Calculated properties

crystal; symmetry; functional; result
YAuTe2; Amm2, No. 38; r2SCAN+rVV10; "ħω_p (intraband, unscreened) 4.89 eV; minimum unscreened plasma energy over polarizations 0.32 eV; energy of the lowest-lying plasmon 15.48 eV; interband absorption onset energy 0.48 eV; absorptance averaged over the solar spectrum in the opaque limit 51 %; visible light transmittance of a 10 nm film 40 %"
CrV(P2O7)2; P1, No. 1; HSE06; magnitude of the largest Cr magnetic moment within atomic spheres 2.44 Bohr magnetons